IrRbS₂ in R-3m, rhombohedral, using the KIrS₂ cell parameters by optB88-vdW => computed energy band gap 1.23 eV
Nb₂Ni in I4/mcm, tetragonal, ε_biax = +0.8% in the (100) plane by HSE06 => computed energy band gap 0.00 eV